Simulation summary

Fr₂PuO₃ (space group Cmc2₁, orthorhombic) by r²SCAN+rVV10 shifted to the HSE06 gap => onset of direct absorption at 1 per μm 3.32 eV, calculated onset above band gap 0.17 eV, onset of direct absorption at 10 per μm 4.65 eV, direct absorption at 589 nm 0.00 per μm, efficiency of an ideal solar cell 0.5 μm thick by direct absorption 1.5 %
CaTiF₆ (space group R3̄, rhombohedral) by r²SCAN shifted to the HSE06 gap => onset of direct absorption at 1 per μm 7.25 eV, calculated onset above band gap 0.09 eV, onset of direct absorption at 10 per μm 7.59 eV, direct absorption at 589 nm 0.00 per μm, efficiency of an ideal solar cell 0.5 μm thick by direct absorption 0.0 %
C9H7ClN2 (space group P-1) by r²SCAN+rVV10 shifted to the HSE06 gap => onset of direct absorption at 1 per μm 3.75 eV, calculated onset above band gap 0.04 eV, onset of direct absorption at 10 per μm 3.91 eV, direct absorption at 589 nm 0.00 per μm, efficiency of an ideal solar cell 0.5 μm thick by direct absorption 0.4 %
C₁₃H₁₃NO₄ (space group P1̄, triclinic) by r²SCAN+rVV10 shifted to the HSE06 gap => onset of direct absorption at 1 per μm 3.28 eV, calculated onset above band gap 0.02 eV, onset of direct absorption at 10 per μm 3.96 eV, direct absorption at 589 nm 0.00 per μm, efficiency of an ideal solar cell 0.5 μm thick by direct absorption 1.4 %
CsLaCdO₃ (space group P2₁/m, monoclinic) by r²SCAN shifted to the HSE06 gap => onset of direct absorption at 1 per μm 3.78 eV, calculated onset above band gap 0.21 eV, onset of direct absorption at 10 per μm 4.38 eV, direct absorption at 589 nm 0.00 per μm, efficiency of an ideal solar cell 0.5 μm thick by direct absorption 0.5 %
Sr5SeS4 (space group C2/m) by r²SCAN+rVV10 shifted to the HSE06 gap => onset of direct absorption at 1 per μm 3.82 eV, calculated onset above band gap 0.53 eV, onset of direct absorption at 10 per μm 3.99 eV, direct absorption at 589 nm 0.00 per μm, efficiency of an ideal solar cell 0.5 μm thick by direct absorption 0.3 %
C₂₂H₂₂N₂O₆ (space group P1̄, triclinic) by r²SCAN+rVV10 shifted to the HSE06 gap => onset of direct absorption at 1 per μm 4.95 eV, calculated onset above band gap 0.16 eV, onset of direct absorption at 10 per μm 5.18 eV, direct absorption at 589 nm 0.00 per μm, efficiency of an ideal solar cell 0.5 μm thick by direct absorption 0.0 %
SrHCl (space group P4/nmm) by r²SCAN shifted to the HSE06 gap => onset of direct absorption at 1 per μm 5.12 eV, calculated onset above band gap 0.05 eV, onset of direct absorption at 10 per μm 6.20 eV, direct absorption at 589 nm 0.00 per μm, efficiency of an ideal solar cell 0.5 μm thick by direct absorption 0.0 %
KInP2S7 (space group C2) by r²SCAN shifted to the HSE06 gap => onset of direct absorption at 1 per μm 3.36 eV, calculated onset above band gap 0.16 eV, onset of direct absorption at 10 per μm 3.68 eV, direct absorption at 589 nm 0.00 per μm, efficiency of an ideal solar cell 0.5 μm thick by direct absorption 2.1 %
MnTiO₃ (space group C2/m, monoclinic) by r²SCAN+U shifted to the HSE06 gap => onset of direct absorption at 1 per μm 4.03 eV, calculated onset above band gap 0.30 eV, onset of direct absorption at 10 per μm 4.26 eV, direct absorption at 589 nm 0.00 per μm, efficiency of an ideal solar cell 0.5 μm thick by direct absorption 0.1 %
Rb₂Ge₂S₅ (space group C2/c, monoclinic) by r²SCAN+rVV10 shifted to the HSE06 gap => onset of direct absorption at 1 per μm 3.74 eV, calculated onset above band gap 0.16 eV, onset of direct absorption at 10 per μm 3.98 eV, direct absorption at 589 nm 0.00 per μm, efficiency of an ideal solar cell 0.5 μm thick by direct absorption 0.4 %
Si₂C₂H₃Cl₅ (space group P1̄, triclinic) by r²SCAN+rVV10 shifted to the HSE06 gap => onset of direct absorption at 1 per μm 6.67 eV, calculated onset above band gap 0.22 eV, onset of direct absorption at 10 per μm 7.64 eV, direct absorption at 589 nm 0.00 per μm, efficiency of an ideal solar cell 0.5 μm thick by direct absorption 0.0 %
La(HCO₂)₃ (space group R3m, rhombohedral) by r²SCAN shifted to the HSE06 gap => onset of direct absorption at 1 per μm 6.24 eV, calculated onset above band gap 0.12 eV, onset of direct absorption at 10 per μm 6.98 eV, direct absorption at 589 nm 0.00 per μm, efficiency of an ideal solar cell 0.5 μm thick by direct absorption 0.0 %
SrCuMg₃₀O₃₂ (space group P4/mmm, tetragonal) by r²SCAN shifted to the HSE06 gap => onset of direct absorption at 1 per μm 4.53 eV, calculated onset above band gap 0.57 eV, onset of direct absorption at 10 per μm 4.57 eV, direct absorption at 589 nm 0.00 per μm, efficiency of an ideal solar cell 0.5 μm thick by direct absorption 0.0 %
ilmenite CdSnO₃ by r²SCAN shifted to the HSE06 gap => onset of direct absorption at 1 per μm 3.27 eV, calculated onset above band gap 0.47 eV, onset of direct absorption at 10 per μm 3.98 eV, direct absorption at 589 nm 0.00 per μm, efficiency of an ideal solar cell 0.5 μm thick by direct absorption 3.0 %
FeTi₄(PO₄)₆ (space group C2, monoclinic) by r²SCAN+U shifted to the HSE06 gap => onset of direct absorption at 1 per μm 2.93 eV, calculated onset above band gap 0.01 eV, onset of direct absorption at 10 per μm 4.20 eV, direct absorption at 589 nm 0.00 per μm, efficiency of an ideal solar cell 0.5 μm thick by direct absorption 2.5 %